When the F_i–Lu_Hf pair in baddeleyite-type HfO2 is calculated with HSE06 (remark: Lu_Hf–F_i(0) can rearrange into a lower defect; the host may rearrange around Lu_Hf–F_i(0); Lu_Hf–F_i can rearrange into a lower defect; F_i(+1) can rearrange into a lower defect; F_i can rearrange into a lower defect), the binding energy (energy cost of separating the pair) for Lu_Hf^{-1} + F_i^{+1} → (Lu_Hf–F_i)^{0} is 0.80 eV.